Calculated properties

Compound & Symmetry & System & Method & Result \\
\hline
SrCaFe$_2$As$_2$F$_2$ & P4mm & at 300 K & DFT-r2SCAN & frequency at which the normalised accumulated lattice thermal conductivity for 100 nm crystallites reaches 50% 81 cm-1; frequency at which the normalised accumulated lattice thermal conductivity for 100 nm crystallites reaches 90% 229 cm-1 \\
BaGa$_2$SiS$_6$ & P1 & at 300 K & DFT-r2SCAN & frequency at which the normalised accumulated lattice thermal conductivity for 100 nm crystallites reaches 50% 40 cm-1; frequency at which the normalised accumulated lattice thermal conductivity for 100 nm crystallites reaches 90% 182 cm-1 \\
InTe2Se & P21/m & at 300 K & r2SCAN+rVV10 & frequency at which the normalised accumulated lattice thermal conductivity for 100 nm crystallites reaches 50% 57 cm-1; frequency at which the normalised accumulated lattice thermal conductivity for 100 nm crystallites reaches 90% 105 cm-1 \\
Dy3GaO6 & Cmc21 & at 600 K & DFT-r2SCAN & frequency at which the normalised accumulated lattice thermal conductivity for 100 nm crystallites reaches 50% 59 cm-1; frequency at which the normalised accumulated lattice thermal conductivity for 100 nm crystallites reaches 90% 190 cm-1 \\
Sr$_6$FeIr$_2$O$_{12}$ & C2/m & at 300 K & r2SCAN+U & frequency at which the normalised accumulated lattice thermal conductivity for 100 nm crystallites reaches 50% 66 cm-1; frequency at which the normalised accumulated lattice thermal conductivity for 100 nm crystallites reaches 90% 210 cm-1 \\
gallium(III) sulfide (Ga$_2$S$_3$) & Imm2 & at 600 K & DFT-r2SCAN & frequency at which the normalised accumulated lattice thermal conductivity for 100 nm crystallites reaches 50% 67 cm-1; frequency at which the normalised accumulated lattice thermal conductivity for 100 nm crystallites reaches 90% 130 cm-1 \\
CuMgP4O12 & C2/c & at 300 K & DFT-r2SCAN & frequency at which the normalised accumulated lattice thermal conductivity for 100 nm crystallites reaches 50% 66 cm-1 \\
Ba$_2$GeN$_2$ & Cmce & at 300 K & DFT-r2SCAN & frequency at which the normalised accumulated lattice thermal conductivity for 100 nm crystallites reaches 50% 43 cm-1; frequency at which the normalised accumulated lattice thermal conductivity for 100 nm crystallites reaches 90% 215 cm-1 \\
Ca2HfZrO6 & P21/c & at 600 K & DFT-r2SCAN & frequency at which the normalised accumulated lattice thermal conductivity for 100 nm crystallites reaches 50% 78 cm-1; frequency at which the normalised accumulated lattice thermal conductivity for 100 nm crystallites reaches 90% 338 cm-1 \\
CeCrS3 & Pnma & at 300 K & DFT-r2SCAN & frequency at which the normalised accumulated lattice thermal conductivity for 100 nm crystallites reaches 50% 86 cm-1; frequency at which the normalised accumulated lattice thermal conductivity for 100 nm crystallites reaches 90% 196 cm-1 \\
SrAl2S4 & Cccm & at 600 K & DFT-r2SCAN & frequency at which the normalised accumulated lattice thermal conductivity for 100 nm crystallites reaches 50% 109 cm-1; frequency at which the normalised accumulated lattice thermal conductivity for 100 nm crystallites reaches 90% 282 cm-1 \\
tristrontium magnesium disilicate (Sr$_3$MgSi$_2$O$_8$) & C2/c & at 300 K & DFT-r2SCAN & frequency at which the normalised accumulated lattice thermal conductivity for 100 nm crystallites reaches 50% 91 cm-1; frequency at which the normalised accumulated lattice thermal conductivity for 100 nm crystallites reaches 90% 330 cm-1 \\
BaMgSnSb2 & Cmc2_1, orthorhombic & 300 K & r2SCAN+rVV10 & frequency at which the normalised accumulated lattice thermal conductivity for 100 nm crystallites reaches 50% 37 cm-1; frequency at which the normalised accumulated lattice thermal conductivity for 100 nm crystallites reaches 90% 83 cm-1 \\
rock salt barium telluride & - & at 300 K & r2SCAN+rVV10 & frequency at which the normalised accumulated lattice thermal conductivity for 100 nm crystallites reaches 50% 60 cm-1; frequency at which the normalised accumulated lattice thermal conductivity for 100 nm crystallites reaches 90% 92 cm-1 \\
CuNi2IrO6 & R3 & at 300 K & r2SCAN+U & frequency at which the normalised accumulated lattice thermal conductivity for 100 nm crystallites reaches 50% 87 cm-1; frequency at which the normalised accumulated lattice thermal conductivity for 100 nm crystallites reaches 90% 193 cm-1 \\
BaSr$_3$Si$_2$ & Pmc2$_1$ & at 300 K & DFT-r2SCAN & frequency at which the normalised accumulated lattice thermal conductivity for 100 nm crystallites reaches 50% 41 cm-1; frequency at which the normalised accumulated lattice thermal conductivity for 100 nm crystallites reaches 90% 121 cm-1 \\